Computed values

Crystal & Space group & Functional & Result \\
\hline
PdAg$_7$ & #225 & HSE06 & unit-cell volume (Z = 4) 553.3 Å³ \\
HfZr$_2$Co$_9$ & #166 & r2SCAN & unit-cell volume (hexagonal axes) 477.7 Å³; number of formula units Z 3 \\
Cs$_2$NaAlI$_6$ & #164 & r2SCAN & unit-cell volume 438.6 Å³; number of atoms in the cell 10 \\
SnNbGe$_2$ & #25 & PBE & unit-cell volume (Z = 1) 100.8 Å³ \\
Al$_5$GaP$_2$As$_4$ & #5 & HSE06 & unit-cell volume 420.7 Å³; number of atoms in the cell 24; volume per atom 17.53 Å³ \\
TiAgAl$_5$ & #123 & r2SCAN & unit-cell volume (Z = 1) 118.6 Å³; volume per atom 16.94 Å³ \\
ZrHfO$_4$ & #65 & AM05 & unit-cell volume 151.9 Å³; number of formula units Z 2; volume per atom 12.66 Å³ \\
RbBrF & #139 & r2SCAN & unit-cell volume (12 atoms) 320.7 Å³ \\
Cd$_5$MgS$_4$Te$_2$ & #156 & PBEsol & unit-cell volume (12 atoms) 327.0 Å³; volume per atom 27.25 Å³ \\
SnTe$_5$ & #10 & r²SCAN+rVV10 & unit-cell volume 193.0 Å³; number of formula units Z 1 \\
BaSr$_3$Ag$_4$As$_2$Sb$_2$ & #8 & MACE-MPA-0 (machine-learned potential) & unit-cell volume 667.1 Å³; number of formula units Z 2; volume per atom 27.80 Å³ \\
Sc$_4$CuAu$_2$Zn & #166 & r2SCAN & unit-cell volume (hexagonal axes, Z = 3) 445.9 Å³ \\
La$_{36}$TaW$_5$O$_{72}$ & #2 & r2SCAN & unit-cell volume (Z = 1) 1829 Å³ \\
rhombohedral perovskite LaCuO$_3$ & - & PBEsol & unit-cell volume (hexagonal axes, 30 atoms) 339.0 Å³; volume per atom 11.30 Å³ \\
In$_2$AlGaSe$_4$ & #5 & r2SCAN & unit-cell volume (16 atoms) 435.8 Å³ \\
Fe2NiPd & Pmma & r2SCAN & unit-cell volume (8 atoms) 100.9 Å³ \\
CsRb$_2$KI$_4$ & #65 & PET-MAD-S 1.6 (machine-learned potential) & unit-cell volume (16 atoms) 812.4 Å³ \\
Zn$_4$TeS$_3$ & #215 & r²SCAN+rVV10 & unit-cell volume 171.1 Å³; number of formula units Z 1 \\
BeAg2GeS4 & I-42m & r2SCAN & unit-cell volume (Z = 2) 315.9 Å³ \\
CsHgOBr & #63 & r²SCAN+rVV10 & unit-cell volume (16 atoms) 459.5 Å³ \\
K$_2$MgGeTe$_4$ & #121 & r²SCAN+rVV10 & unit-cell volume 520.8 Å³; number of atoms in the cell 16 \\
YZrN2 & R-3m & r²SCAN+D3(BJ)+SOC & unit-cell volume (hexagonal axes, 12 atoms) 156.2 Å³ \\
Ti$_3$Mo$_2$WGe$_2$Si & #38 & PBEsol & unit-cell volume (Z = 2) 272.3 Å³ \\
Sb$_3$Ga$_4$P$_6$As & #160 & r2SCAN & unit-cell volume (hexagonal axes) 1077 Å³; number of atoms in the cell 42 \\